DFT results

With SevenNet-0 (machine-learned potential), we obtain for rhombohedral Cs2FI (space group R-3m) a volume of the conventional unit cell (hexagonal axes, Z = 3) of 505.6 Å³. With B1WC, we obtain for monoclinic Pb2MgSnSe4 (space group P2/m) a volume of the conventional unit cell (8 atoms) of 204.7 Å³ and a volume per atom of 25.59 Å³. Calculations on monoclinic Ru2Ni (space group C2/c) with r2SCAN meta-GGA yield a volume of the conventional unit cell of 150.4 Å³ and a number of atoms in the cell of 12. With HSE06+D3, we obtain for tetragonal zinc chloride (ZnCl2) (space group I-42d) a volume of the conventional unit cell (12 atoms) of 289.7 Å³. Calculations on SrPbHfTiO6 (space group I-4) with GGA-PBEsol yield a volume of the conventional unit cell of 254.5 Å³, a number of atoms in the cell of 20 and a volume per atom of 12.73 Å³. With r2SCAN meta-GGA, we obtain for trigonal SnSi5 (space group P-3m1) a volume of the conventional unit cell (Z = 12) of 1550 Å³. Calculations on cubic Ga4GeS4 (space group Pa-3) with HSE06 hybrid DFT yield a volume of the conventional unit cell (Z = 8) of 1543 Å³ and a volume per atom of 21.43 Å³. With r2SCAN meta-GGA, we obtain for hexagonal Ba3Zn2Ga4 (space group P-62m) a volume of the conventional unit cell (9 atoms) of 258.7 Å³. With r2SCAN+rVV10, we obtain for anti-Th3P4-type La4Bi3 a volume of the conventional unit cell (Z = 4) of 958.7 Å³. With DFT-LDA, we obtain for monoclinic ordered In0.25Ga0.75As0.25Sb0.75 (space group Cm) a volume of the conventional unit cell (16 atoms) of 363.4 Å³. Calculations on wolframite-type indium tantalate with r2SCAN meta-GGA yield a volume of the conventional unit cell (12 atoms) of 145.9 Å³. With PET-MAD-S 1.6 (machine-learned potential), we obtain for wurtsalt ZnZrN2 (space group P3m1) a volume of the conventional unit cell (4 atoms) of 48.94 Å³ and a volume per atom of 12.24 Å³. With BEEF-vdW, we obtain for WC (space group F-43m) a volume of the conventional unit cell of 104.2 Å³ and a number of atoms in the cell of 8. Calculations on rhombohedral HfTaCSi (space group R3m) with SevenNet-l3i5 (machine-learned potential) yield a volume of the conventional unit cell (hexagonal axes) of 177.6 Å³, a number of formula units Z of 3 and a volume per atom of 14.80 Å³. With r2SCAN meta-GGA, we obtain for cubic Ti3Ga2N (space group P4_132) a volume of the conventional unit cell (Z = 4) of 319.2 Å³. With r2SCAN meta-GGA, we obtain for orthorhombic CaLaCu3 (space group Cmcm) a volume of the conventional unit cell (20 atoms) of 438.0 Å³ and a volume per atom of 21.90 Å³. Calculations on hexagonal LaAlSiO (space group P6_3mc) with PET-OMat-S+D3(BJ) (machine-learned potential) yield a volume of the conventional unit cell of 154.3 Å³ and a number of atoms in the cell of 8. Calculations on orthorhombic InBAsSb (space group Pmm2) with PBE+D4 yield a volume of the conventional unit cell of 92.03 Å³, a number of formula units Z of 1 and a volume per atom of 23.01 Å³. Calculations on La2Au6Si3 (space group P-62m) with r2SCAN meta-GGA yield a volume of the conventional unit cell (11 atoms) of 226.2 Å³. With r2SCAN meta-GGA, we obtain for orthorhombic LaHfNbO5 (space group Pbam) a volume of the conventional unit cell of 438.4 Å³ and a number of atoms in the cell of 32. Calculations on orthorhombic ScCuOTe (space group Pmm2) with MACE-MPA-0 (machine-learned potential) (remark: doubtful: it relaxed to a cell whose proportions differ from the given one's by over 8%) yield a volume of the conventional unit cell of 74.74 Å³ and a number of atoms in the cell of 4. With r2SCAN+rVV10, we obtain for tetragonal ThPtAlGe2 (space group I4mm) a volume of the conventional unit cell (Z = 2) of 194.1 Å³. Calculations on V5Cu (space group Cmmm) with r2SCAN meta-GGA yield a volume of the conventional unit cell (12 atoms) of 155.5 Å³. Calculations on orthorhombic MgSe2 (space group Pnnm) with r2SCAN+rVV10 yield a volume of the conventional unit cell of 137.4 Å³ and a number of atoms in the cell of 6. Calculations on orthorhombic FeMnNi3 (space group Imm2) with GGA-PBEsol yield a volume of the conventional unit cell of 107.7 Å³ and a number of formula units Z of 2. Calculations on zinc silicate-III (space group Pnma) with r2SCAN+rVV10 yield a volume of the conventional unit cell of 341.6 Å³ and a number of atoms in the cell of 28. Calculations on rhombohedral CdMg2S2Se (space group R3m) with GGA-PBEsol yield a volume of the conventional unit cell (hexagonal axes) of 438.9 Å³ and a number of formula units Z of 3. With r2SCAN meta-GGA, we obtain for orthorhombic Zr3Ni6Si5 (space group Pmmn) a volume of the conventional unit cell (Z = 2) of 376.6 Å³ and a volume per atom of 13.45 Å³. With PET-OMat-S (machine-learned potential), we obtain for orthorhombic CrNiP (space group Pnma) (remark: not the ground state) a volume of the conventional unit cell of 138.3 Å³ and a number of formula units Z of 4. Calculations on Y3InTe6 (space group Pnnm) with r2SCAN meta-GGA yield a volume of the conventional unit cell (40 atoms) of 1223 Å³ and a volume per atom of 30.58 Å³. Calculations on rhombohedral ordered SnS0.5Se0.5 (space group R-3m) with LAK yield a volume of the conventional unit cell (hexagonal axes) of 333.4 Å³ and a number of atoms in the cell of 12. Calculations on orthorhombic TaCoNi2 (space group Amm2) with r2SCAN meta-GGA yield a volume of the conventional unit cell of 189.9 Å³, a number of atoms in the cell of 16 and a volume per atom of 11.87 Å³.